At the r2SCAN meta-GGA level, CuAs2O6 [C2/m] (at T = 600 K) shows a 50% thermal conductivity accumulation frequency at 100 nm grain size of 109 cm-1 and a 90% thermal conductivity accumulation frequency at 100 nm grain size of 386 cm-1.

At the r²SCAN+rVV10 level, ordered W0.5Mo0.5Te2 [P-6m2] (at T = 600 K) shows a 50% thermal conductivity accumulation frequency at 100 nm grain size of 59 cm-1 and a 90% thermal conductivity accumulation frequency at 100 nm grain size of 96 cm-1.

According to r2SCAN meta-GGA, CuGaGeS4 [I-4] (at T = 600 K) has a 50% thermal conductivity accumulation frequency at 100 nm grain size of 55 cm-1 and a 90% thermal conductivity accumulation frequency at 100 nm grain size of 82 cm-1.

At the r2SCAN meta-GGA level, Y6CrSi2S14 [P1] (at 300 K) shows a 50% thermal conductivity accumulation frequency at 100 nm grain size of 50 cm-1 and a 90% thermal conductivity accumulation frequency at 100 nm grain size of 122 cm-1.

At the r2SCAN meta-GGA level, LaAg2O4 [C2/c] (at T = 600 K) shows a 50% thermal conductivity accumulation frequency at 100 nm grain size of 67 cm-1 and a 90% thermal conductivity accumulation frequency at 100 nm grain size of 155 cm-1.

According to r2SCAN meta-GGA, CaZrS3 [Pnma] (at 300 K) has a 50% thermal conductivity accumulation frequency at 100 nm grain size of 74 cm-1 and a 90% thermal conductivity accumulation frequency at 100 nm grain size of 201 cm-1.

According to r2SCAN meta-GGA, LaPS [Pnma] (at T = 600 K) has a 50% thermal conductivity accumulation frequency at 100 nm grain size of 69 cm-1 and a 90% thermal conductivity accumulation frequency at 100 nm grain size of 148 cm-1.

According to r²SCAN+rVV10, CsDyS2 [R-3m] (at T = 300 K) has a 50% thermal conductivity accumulation frequency at 100 nm grain size of 59 cm-1 and a 90% thermal conductivity accumulation frequency at 100 nm grain size of 115 cm-1.

At the r²SCAN+rVV10 level, CaYAgSe3 [P21/m] (at T = 300 K) shows a 50% thermal conductivity accumulation frequency at 100 nm grain size of 42 cm-1 and a 90% thermal conductivity accumulation frequency at 100 nm grain size of 167 cm-1.

At the r2SCAN meta-GGA level, Mg2ZnBN3 [P63/mmc] (at T = 600 K) shows a 50% thermal conductivity accumulation frequency at 100 nm grain size of 166 cm-1 and a 90% thermal conductivity accumulation frequency at 100 nm grain size of 299 cm-1.

At the r2SCAN meta-GGA level, BiRuO4 [C2/c] (at T = 300 K) shows a 50% thermal conductivity accumulation frequency at 100 nm grain size of 76 cm-1 and a 90% thermal conductivity accumulation frequency at 100 nm grain size of 290 cm-1.

According to r²SCAN+U, BiNi2InO6 [R3] (at T = 300 K) has a 50% thermal conductivity accumulation frequency at 100 nm grain size of 78 cm-1 and a 90% thermal conductivity accumulation frequency at 100 nm grain size of 162 cm-1.

At the r²SCAN+U level, Mg2Co3O8 [P63mc] (at T = 600 K) shows a 50% thermal conductivity accumulation frequency at 100 nm grain size of 115 cm-1 and a 90% thermal conductivity accumulation frequency at 100 nm grain size of 226 cm-1.

At the r²SCAN+U level, InGaCrF6 [C2] (at 300 K) shows a 50% thermal conductivity accumulation frequency at 100 nm grain size of 41 cm-1 and a 90% thermal conductivity accumulation frequency at 100 nm grain size of 270 cm-1.

At the r2SCAN meta-GGA level, Er2Cu(SO4)2(TeO3)2 [P-1] (at T = 300 K) shows a 50% thermal conductivity accumulation frequency at 100 nm grain size of 53 cm-1 and a 90% thermal conductivity accumulation frequency at 100 nm grain size of 275 cm-1.

According to r2SCAN meta-GGA, Sr2ZnWO6 [P21/c] (at 600 K) has a 50% thermal conductivity accumulation frequency at 100 nm grain size of 75 cm-1 and a 90% thermal conductivity accumulation frequency at 100 nm grain size of 415 cm-1.

According to r²SCAN+rVV10, Ba2MgBi2 [Cmc21] (at 300 K) has a 50% thermal conductivity accumulation frequency at 100 nm grain size of 35 cm-1 and a 90% thermal conductivity accumulation frequency at 100 nm grain size of 72 cm-1.

According to r²SCAN+rVV10, KPaAs2 [R-3m] (at 300 K) has a 50% thermal conductivity accumulation frequency at 100 nm grain size of 68 cm-1 and a 90% thermal conductivity accumulation frequency at 100 nm grain size of 121 cm-1.

At the r2SCAN meta-GGA level, Ti2Sn3O10 [Cmm2] (at 600 K) shows a 50% thermal conductivity accumulation frequency at 100 nm grain size of 108 cm-1 and a 90% thermal conductivity accumulation frequency at 100 nm grain size of 284 cm-1.

According to r2SCAN meta-GGA, CaMg3Si4O12 [C2] (at T = 300 K) has a 50% thermal conductivity accumulation frequency at 100 nm grain size of 112 cm-1 and a 90% thermal conductivity accumulation frequency at 100 nm grain size of 343 cm-1.

According to r²SCAN+rVV10, Al2TeSe4 [I4/m] (at T = 300 K) has a 50% thermal conductivity accumulation frequency at 100 nm grain size of 57 cm-1 and a 90% thermal conductivity accumulation frequency at 100 nm grain size of 157 cm-1.

According to r2SCAN meta-GGA, SrMnN2 [P21/c] (at T = 300 K) has a 50% thermal conductivity accumulation frequency at 100 nm grain size of 65 cm-1 and a 90% thermal conductivity accumulation frequency at 100 nm grain size of 224 cm-1.

According to r2SCAN meta-GGA, CaGeO3 [C2/c] (at T = 600 K) has a 50% thermal conductivity accumulation frequency at 100 nm grain size of 84 cm-1 and a 90% thermal conductivity accumulation frequency at 100 nm grain size of 309 cm-1.

At the r²SCAN+rVV10 level, MgSb2Se4 [C2/m] (at T = 300 K) shows a 50% thermal conductivity accumulation frequency at 100 nm grain size of 39 cm-1 and a 90% thermal conductivity accumulation frequency at 100 nm grain size of 118 cm-1.

According to r²SCAN+rVV10, YInS3 [P21/m] (at T = 300 K) has a 50% thermal conductivity accumulation frequency at 100 nm grain size of 42 cm-1 and a 90% thermal conductivity accumulation frequency at 100 nm grain size of 221 cm-1.

According to r2SCAN meta-GGA, GaAsO4 [I41md] (at T = 300 K) has a 50% thermal conductivity accumulation frequency at 100 nm grain size of 136 cm-1 and a 90% thermal conductivity accumulation frequency at 100 nm grain size of 312 cm-1.

At the r²SCAN+rVV10 level, Tl2CdSnTe4 [I-42m] (at T = 300 K) shows a 50% thermal conductivity accumulation frequency at 100 nm grain size of 31 cm-1 and a 90% thermal conductivity accumulation frequency at 100 nm grain size of 84 cm-1.

At the r2SCAN meta-GGA level, CoCr2Se4 [C2/m] (at T = 600 K) shows a 50% thermal conductivity accumulation frequency at 100 nm grain size of 65 cm-1 and a 90% thermal conductivity accumulation frequency at 100 nm grain size of 145 cm-1.

At the r²SCAN+rVV10 level, vacancy-ordered double perovskite Cs2ZrCl6 (at T = 300 K) shows a 50% thermal conductivity accumulation frequency at 100 nm grain size of 30 cm-1 and a 90% thermal conductivity accumulation frequency at 100 nm grain size of 107 cm-1.

According to r2SCAN meta-GGA, NaGeO(AsO4) [C2/c] (at T = 300 K) has a 50% thermal conductivity accumulation frequency at 100 nm grain size of 92 cm-1 and a 90% thermal conductivity accumulation frequency at 100 nm grain size of 285 cm-1.

According to r²SCAN+rVV10, K2ZnSiSe4 [Fddd] (at T = 300 K) has a 50% thermal conductivity accumulation frequency at 100 nm grain size of 45 cm-1 and a 90% thermal conductivity accumulation frequency at 100 nm grain size of 153 cm-1.

According to r²SCAN+U, CaCoF6 [R-3] (at T = 300 K) has a 50% thermal conductivity accumulation frequency at 100 nm grain size of 45 cm-1 and a 90% thermal conductivity accumulation frequency at 100 nm grain size of 236 cm-1.